First-principles data

CaY4 in I4/m, tetragonal / r²SCAN / rigidity modulus 19.1 GPa / tensile modulus 48.2 GPa / ν 0.26 / crystal density 3.75 g/cm3 / inverse volume compressibility 33.5 GPa / universal elastic anisotropy (A_U) 2.1
Pm-3m RuAl(111)/P-6m2 GaSe(0001) / r2SCAN+rVV10 / minimum distance across the interface d_min 2.55 Å / interfacial dipole energy 0.429 eV